Simulation summary

At the r2SCAN+rVV10 level, MoTeSe/WSeTe bilayer shows a binding energy of 17.84 meV/Å², a spacing of 3.705 Å and an interface dipole of 0.145 eV.
At the r2SCAN+rVV10 level, Mg(OH)₂/PtSeS bilayer shows a binding energy of 13.8 meV/Å² and a spacing of 2.35 Å.
According to r2SCAN+rVV10, HfSe2 on Mo0.75W0.25Se2 has a binding energy of 15.7 meV/Å², a spacing of 3.49 Å and an interface dipole of 0.0497 eV.
According to r2SCAN+rVV10, GeI₂/MoO₃ bilayer (remark: unreliable, as it has next to no gap) has a binding energy of 9.10 meV/Å², a spacing of 3.16 Å and an interface dipole of -1.02 eV.
According to r2SCAN+rVV10, SnS/BiI₃ bilayer has a binding energy of 13.0 meV/Å², a spacing of 3.55 Å and an interface dipole of 0.00241 eV.
At the r2SCAN+rVV10 level, HfS₃/In2Se3-oct bilayer shows a binding energy of 14.4 meV/Å², a spacing of 3.43 Å and an interface dipole of -0.0917 eV.
According to r2SCAN+rVV10, SnO on WSi2N4 has a binding energy of 13.6 meV/Å², a spacing of 3.78 Å and an interface dipole of 0.146 eV.